DFT results

Crystal  Symmetry  Theory  Result
BaCa2SnO  P4/mmm, No. 123  SG4  conventional cell volume (5 atoms) 127.3 Å³; volume per atom 25.46 Å³
YNiAlGa  Cmc21  r²SCAN  conventional cell volume 278.8 Å³; number of atoms in the cell 16; volume per atom 17.42 Å³
CdAlSbSe  R3m, No. 160  MS2  conventional cell volume (hexagonal axes, Z = 3) 344.4 Å³; volume per atom 28.70 Å³
K3Sc3Po2Se4  C2/m, No. 12  r²SCAN  conventional cell volume 697.9 Å³; number of atoms in the cell 24